Calculated properties

compound & symmetry & case & functional & μ$_{h}$ (AMSET, 600 K) [cm²/Vs] & second-best-axis μ$_{p}$ at 600 K computed with AMSET [cm²/Vs] & POP share of the total hole scattering rate at 600 K (pure crystal) [%] & hole POP scattering rate at 600 K (undoped crystal) [per ps] & hole mobility at p = 10¹⁹ cm⁻³ and 600 K (AMSET) [cm²/Vs] & hole conductivity σ$_{p}$ from AMSET (10¹⁹ holes/cm³, 600 K) [S/cm] \\
\hline
rhombohedral LaTlSe$_{2}$ & R$\bar{3}$m, no. 166 & temperature: 600, bands: hse06, carriers: holes, doping: 19 & AMSET without the carriers' screening of phonons (r2SCAN's bands fitted to HSE06's, with spin-orbit coupling) & 19 & 16 & 99 & 270.5 & 18 & 29 \\